Simulation summary

Task: estimate the the study of a defect (r2SCAN+rVV10, against HSE06's band edges, with one trapped carrier's self-interaction removed) result for Li on Pb's site in Cs2PbO2 in P-1.
Answer: defect formation energy E_f (E_F at midgap, most favorable chemical potentials) 0.96 eV

Q: What does the study of a defect (r2SCAN+rVV10, against HSE06's band edges) give for the Hᵢ defect in monoclinic Ag2 Cd1 S1 Se3 Si1 in Cm?
A: The defect formation energy E_f (E_F at midgap, most favorable chemical potentials) is 1.50 eV.

Q: What does the study of a defect (r2SCAN, against HSE06's band edges) give for the Hᵢ defect in orthorhombic Al3 Cd1 Sb3 Te1 in Pmm2?
A: The defect formation energy E_f (E_F at midgap, most favorable chemical potentials) is 1.37 eV.

Q: What does the study of a defect (r2SCAN+rVV10, against HSE06's band edges) give for the As_Se defect in trigonal ordered ZnTe₀.₈Se₀.₂ in P3m1?
A: The defect formation energy E_f (E_F at midgap, most favorable chemical potentials) is 0.00 eV.

Q: What does the study of a defect (r2SCAN+rVV10, against HSE06's band edges) give for a vanadium atom occupying a Si lattice site in monoclinic S1 Se1 Si1 in P2₁/c?
A: The defect formation energy E_f (E_F at midgap, most favorable chemical potentials) is 1.04 eV.

Q: What does the study of a defect (r2SCAN+rVV10, against HSE06's band edges) give for the Sb_Te defect in monoclinic As1 Ga3 Se1 Te2 in Cm?
A: The defect formation energy E_f (E_F at midgap, most favorable chemical potentials) is 0.83 eV.

Q: What does the study of a defect (r2SCAN+rVV10, against HSE06's band edges) give for the Alᵢ defect in rhombohedral As4 Cd1 In4 S1 in R3m?
A: The defect formation energy E_f (E_F at midgap, most favorable chemical potentials) is 1.69 eV and the ΔE_f of the interstitial (E_F at mid-gap, μ of the pure element) is 0.79 eV.

Q: What does the study of a defect (r2SCAN+rVV10, against HSE06's band edges) give for Zr on Nb's site in KCu2NbSe4 in Ama2?
A: The defect formation energy E_f (E_F at midgap, most favorable chemical potentials) is 0.61 eV.

Task: estimate the the study of a defect (r2SCAN, against HSE06's band edges) result for the N_O defect in monoclinic ordered CuGa₀.₅Al₀.₅O₂ in Pc.
Answer: defect formation energy E_f (E_F at midgap, most favorable chemical potentials) 2.33 eV

Q: What does the study of a defect (r2SCAN, against HSE06's band edges) give for the B_C defect in 6H-carborundum?
A: The defect formation energy E_f (E_F at midgap, most favorable chemical potentials) is 1.46 eV.

Q: What does the study of a defect (r2SCAN+rVV10, against HSE06's band edges) give for the Hᵢ defect in tetragonal Al5 As2 Ga1 Sb4 in P4̄m2?
A: The defect formation energy E_f (E_F at midgap, most favorable chemical potentials) is 1.50 eV.

Q: What does the study of a defect (r2SCAN, against HSE06's band edges) give for the La_Zr defect in orthorhombic trizirconium tetranitride in Pnma?
A: The defect formation energy E_f (E_F at midgap, most favorable chemical potentials) is 2.13 eV.

Task: estimate the the study of a defect (r2SCAN+rVV10, against HSE06's band edges) result for the Sb_Te defect in tetragonal Ag2 Mg1 Si1 Te4 in I4̄2m.
Answer: defect formation energy E_f (E_F at midgap, most favorable chemical potentials) 1.49 eV